First-principles data

r²SCAN gives Gd1 Sn2 Zn1 (P4/nmm) a cell volume V of 188.6 Å³ and a number of formula units Z of 2.
GGA-PBEsol predicts that Ga1 Hf1 Tl2 (Fmmm) has a cell volume (Z = 4) of 337.8 Å³ and a volume per atom of 21.11 Å³.
r²SCAN predicts that C4 Mn8 Mo9 Nb3 (R32) has a volume of the conventional unit cell (hexagonal axes) of 988.6 Å³ and a number of formula units Z of 3.
PET-MAD-S 1.6 (machine-learned potential) gives Al7 Cd6 Ga1 Pt2 Sr4 (I$\bar{4}$2m) a cell volume (40 atoms) of 913.7 Å³ and a volume per atom of 22.84 Å³.
optB88-vdW predicts that BaSrTi2O6 (Pmm2) has a cell volume V of 126.4 Å³ and a number of atoms in the cell of 10.
r²SCAN gives Na2Si25C24H15I (P1) a volume of the conventional unit cell (67 atoms) of 823.4 Å³ and a volume per atom of 12.29 Å³.
r²SCAN gives Hg5 Mg3 S7 Se1 (P3m1) a cell volume of 403.3 Å³ and a number of formula units Z of 1.
r²SCAN predicts that Hg2 In4 S7 Se1 (R3m) has a conventional cell volume (hexagonal axes) of 1000 Å³ and a number of formula units Z of 3.
r²SCAN predicts that Ge2 Ni3 Zr1 (P6$_3$/mmc) has a unit cell volume of 165.2 Å³, a number of formula units Z of 2 and a volume per atom of 13.77 Å³.
PBEsol+D3(BJ) predicts that β-beryllium monoxide has a unit-cell volume of 57.32 Å³ and a number of formula units Z of 4.
SevenNet-l3i5 (machine-learned potential) gives wurtzite magnesium monoxide a volume of the unit cell of 48.84 Å³ and a number of atoms in the cell of 4.
LDA predicts that Al1 In1 O3 (Pm$\bar{3}$m) has a unit cell volume of 48.17 Å³ and a number of formula units Z of 1.
r²SCAN predicts that lithium zinc nitride (F$\bar{4}$3m) has a cell volume V (Z = 4) of 115.6 Å³.
GGA-PBE predicts that Ge1 Mg2 O4 Zn1 (R3m) has a cell volume V (hexagonal axes, Z = 3) of 257.3 Å³.
r²SCAN gives Cd3HgS4 (R-3m) a cell volume V (hexagonal axes) of 494.0 Å³ and a number of atoms in the cell of 24.
GGA-PBE predicts that C1 Hf1 N1 Zr1 (Cm) has a cell volume V (Z = 4) of 197.7 Å³.
r2SCAN+rVV10 gives lithium aluminum disulfide (P4$_1$2$_1$2) a unit-cell volume of 324.0 Å³ and a number of atoms in the cell of 16.
r²SCAN gives ScIrAl (Cmcm) a conventional cell volume (Z = 4) of 205.8 Å³ and a volume per atom of 17.15 Å³.
SevenNet-l3i5 (machine-learned potential) predicts that InBiS2 (C2/m) has a cell volume of 425.1 Å³ and a number of atoms in the cell of 16.
HSE gives Al1 Ca2 La1 O1 (P4/mmm) a unit cell volume (5 atoms) of 118.3 Å³.
AM05 predicts that AgNaAl2Te4 (I-4) has a cell volume (16 atoms) of 519.3 Å³.
r²SCAN predicts that H1 Mo1 O5 Rb3 (C2) has a cell volume V of 755.6 Å³ and a number of formula units Z of 4.
GGA-PBEsol gives Eu1 Pd3 (Pm$\bar{3}$m) a volume of the unit cell (Z = 1) of 68.80 Å³.
MS2 predicts that K2 Nb1 O6 Ta1 (Fm$\bar{3}$m) has a unit-cell volume of 517.1 Å³, a number of atoms in the cell of 40 and a volume per atom of 12.93 Å³.